Computed values

formula & space group & system & method & remark & result & measured \\
\hline
ZrSnS4 & Pmn21 & - & r²SCAN+rVV10 & - & second-order elastic constant C$_{44}$ 7.4 GPa; second-order elastic constant C$_{55}$ 8.3 GPa; second-order elastic constant C$_{66}$ 38.8 GPa & - \\
Ba3As2S8 & P-3m1 & - & HSE & - & computed direct gap E$_g$,dir 2.314 eV; orientationally averaged effective hole mass (harmonic average) 0.757 m_0; median of the optical transition energies 7.337 eV & - \\
CrCsTe$_2$ & R3m & biaxially strained by +1% in the (0001) plane & AK13 & - & effective mass of electrons 0.55 m_0 & - \\
AgEuCeTe$_3$ & Cmcm & recoil-free γ-ray resonance absorption by europium-151 & r²SCAN+rVV10 & - & δ(Eu) relative to EuF$_3$ -13.1 mm/s; Eu quadrupole interaction eQV_zz -7.75 mm/s; Eu-site V$_{zz}$ -6.17 ×10²¹ V/m²; asymmetry parameter of the electric field gradient at Eu 0.05 & - \\
BiPt$_5$Mg & P4/mmm & - & r²SCAN & - & density of states at the Fermi energy including spin-orbit interaction 0.48 per eV per atom & - \\
Tl5PaS6 & C2/m & - & r²SCAN+rVV10 & - & plasma energy 1.83 eV; r.m.s. Fermi speed 2.39 ×10⁵ m/s; interconnect figure of merit ρλ 38.1 ×10⁻¹⁶ Ω m²; minimum plasma energy ħω_p 1.32 eV; maximum plasma frequency 2.30 eV; ρλ product along the best axis 26.4 ×10⁻¹⁶ Ω m² & - \\
MoCa$_2$O$_5$ & C2 & - & r²SCAN & signs depend on the cell's orientation & Pockels tensor component r$_{61}$ (electronic part) 0.56 pm/V; Pockels tensor component r$_{32}$ (electronic part) 0.52 pm/V; Pockels tensor component r$_{43}$ (electronic part) 0.57 pm/V; Pockels tensor component r$_{22}$ (electronic part) -1.56 pm/V; Pockels tensor component r$_{12}$ (electronic part) 0.50 pm/V; Pockels tensor component r$_{52}$ (electronic part) -0.05 pm/V & - \\
Pb(OH)Cl & C2/m & N on O's site, in the growth that favours it most & r²SCAN+rVV10 with HSE06 band edges & - & formation energy (E$_F$ = E$_g$/2) 2.73 eV & - \\
CuPrSb$_2$ & P4/nmm & - & r²SCAN & - & plasma energy 4.85 eV; r.m.s. Fermi speed 8.38 ×10⁵ m/s; interconnect figure of merit ρλ 20.8 ×10⁻¹⁶ Ω m²; minimum plasma energy ħω_p 1.75 eV; maximum plasma frequency 5.81 eV; ρλ product along the best axis 15.0 ×10⁻¹⁶ Ω m² & - \\
ZnAu$_3$ & P4/mmm & - & PET-OMAD-S (machine-learned potential) & without LO-TO splitting & highest phonon wavenumber at q = 0 (without LO–TO splitting) 178 cm⁻¹ & - \\
SrCd3Br8 & R-3m & - & r²SCAN+rVV10 & - & VB1–VB2 splitting 0.00 eV & - \\
scheelite-type CaSeO$_4$ & - & - & r²SCAN & - & hole effective mass m$_h$* in the (001) plane 7.4 m_0; effective mass of holes in the c direction 8.2 m_0 & - \\
ordered Ba$_{0.25}$Sr$_{0.75}$TiO$_3$ & I4mm & O(1s) photoemission peak, reference: IrO2, in space group 136 & r²SCAN & - & core-level binding energy referenced to the VBM 527.78 eV; core-level shift -2.22 eV; initial-state term of the binding energy shift ΔE$_B$ -3.36 eV; screening contribution to ΔE$_B$ 1.14 eV & - \\
SiTe$_2$ & P$\bar{3}$m1 & - & vdW-DF-cx & - & atomic volume 27 A^3/atom & - \\
AgPdZr$_4$ & I422 & - & r²SCAN+SOC & - & ΔH$_f$ -0.2 eV/atom & - \\
CuCaP & P6$_3$/mmc & lithium replacing calcium ($\mathrm{Li_{Ca}}$), Δμ at the growth limit of lowest defect ΔH$_f$ & r²SCAN with HSE06 band edges & - & formation energy in the 0 charge state with the Fermi level at the valence band maximum -0.06 eV; formation energy in the -1 charge state with the Fermi level at the valence band maximum -0.05 eV & - \\
willemite (Zn$_2$SiO$_4$) & - & magnesium replacing zinc ($\mathrm{Mg_{Zn}}$) (site 2 of 2), 1 in every 12 substituted & HISS & - & computed width of the largest electronic gap close to E$_F$ 5.945 eV; computed energy of the lowest unoccupied state relative to the highest occupied state 5.945 eV & undoped Zn2SiO4 (willemite, R-3): band gap = 5.4 eV \\
ZnAg$_2$SiTe$_4$ & I$\bar{4}$ & tellurium vacancy ($\mathrm{V_{Te}}$) & HSE & further charges may be stable & E(2+/0) - E$_{VBM}$ 0.13 eV; E$_{CBM}$ - E(2+/0) 1.43 eV; E(0/2-) - E$_{VBM}$ 1.16 eV; E$_{CBM}$ - E(0/2-) 0.40 eV & - \\
NiTiO3 & C2/m & - & r²SCAN & - & ΔH$_f$ -2.4 eV/atom & NiTiO3 (R-3): formation enthalpy = -1202.4 kJ/mol (298 K) \\
EuLaH$_5$ & I4$_1$md & - & r²SCAN & - & ε$_1$ at 633 nm 5.4; imaginary part of the dielectric function at 633 nm 2.2 & - \\
K$_3$B$_6$O$_{10}$Cl & R3m & - & r²SCAN & - & second-order elastic constant C$_{11}$ 132 GPa; second-order elastic constant C$_{12}$ 27.4 GPa; second-order elastic constant C$_{13}$ 40.3 GPa; second-order elastic constant C$_{33}$ 60.6 GPa; second-order elastic constant C$_{44}$ 41.9 GPa; second-order elastic constant C$_{14}$ 18.4 GPa & - \\
amorphous HfO2 & - & Eu on Hf's site, mean over sites, Fermi level at the valence band's top, against distorted bcc Eu and hcp Hf & r²SCAN & the same calculation in HSE06 failed its lab check; a learned potential made the glass & formation energy for q = 0 4.36 eV; formation energy for q = -1 4.70 eV; formation energy for q = -2 7.82 eV & - \\
AgCr2S4 & Fd-3m & - & r²SCAN & - & modulus of elasticity in shear 22.5 GPa; Young modulus 62.1 GPa; Poisson's ratio σ 0.38; calculated density 4.33 g/cm³; bulk modulus under hydrostatic loading 86.7 GPa; universal anisotropy factor A$_U$ 0.40 & - \\
La4Sn2O & I4/mmm & - & r²SCAN & - & imaginary part of the interband dielectric function at 3 eV 12; imaginary part of the interband dielectric function at 5 eV 6.6 & - \\
cubic Co$_3$Se$_4$ & - & - & HSE & - & computed minimum vertical gap between the valence and conduction bands 1.81 eV & - \\
Y4PdCu2Zn & - & (11-20) film, about 7 Å thick ({110} on the underlying cubic axes) & GGA-PBEsol & - & average DOS within approximately ±0.2 eV of the Fermi level 0.883 states/eV per atom & - \\
CaLi$_6$Cl$_8$ & Fm$\bar{3}$m & - & HSE & - & computed band gap E$_g$ 7.4 eV & - \\
cubic Gd$_2$O$_3$(110) on top of cubic Cu$_3$NbSe$_4$(110) & - & - & r²SCAN+rVV10 & - & ideal work of separation 1.01 J/m2; minimum atom–atom distance between film and substrate 1.85 Å; interfacial dipole -1.06 eV & - \\
Sr4Al2Ge2BiAs & Pm & - & mBEEF & - & average DOS within approximately ±0.2 eV of the Fermi level 0.228 states/eV per atom & - \\
PtHf$_4$Se$_6$Te$_4$ & P3m1 & - & r²SCAN+rVV10 & - & atomic volume 27 A^3/atom & - \\
HfLa$_2$N$_2$Te$_2$ & I4/mmm & - & r²SCAN & - & Te-site V$_{zz}$ 9.80 ×10²¹ V/m²; asymmetry parameter of the electric field gradient at Te 0.00 & - \\
Ir$_2$Co$_3$ & P2/c & - & r²SCAN & - & density of states at the Fermi energy including spin-orbit interaction 0.87 per eV per atom; cohesion energy calculated with SO coupling 5.27 eV/atom & - \\